First-principles data

Compound & Symmetry & Method & Remark & Result \\
\hline
strontium tellurate & P2/c, No. 13 & hybrid DFT (HSE06) & - & conventional cell volume 175.3 Å³; number of atoms in the cell 12 \\
Mg2RuPdZn & Imm2, No. 44 & DFT (r2SCAN) & - & conventional cell volume (Z = 2) 167.5 Å³ \\
CoAu & P4/mmm, No. 123 & DFT (PBE) & - & conventional cell volume 29.19 Å³; number of formula units Z 1 \\
niobium metal & - & optB88-vdW & - & conventional cell volume 36.56 Å³; number of atoms in the cell 2; volume per atom 18.28 Å³ \\
Sc4Mg11Si & P-6m2 & DFT (r2SCAN) & - & conventional cell volume (Z = 1) 362.7 Å³ \\
CsLuSeTe & Pmm2 & PET-MAD-S 1.6 (machine-learned potential) & - & conventional cell volume (Z = 1) 183.7 Å³ \\
VPtO4 & I4_1md, No. 109 & DFT (r2SCAN) & not the ground state & conventional cell volume (24 atoms) 248.2 Å³ \\
CaSb2O6 & P4/mmm & hybrid DFT (HSE06) & - & conventional cell volume (9 atoms) 117.7 Å³ \\